Simulation summary

A15 trimolybdenum silicide, (100) surface plane / r2SCAN+rVV10 / surface formation energy: 3.1 J/m²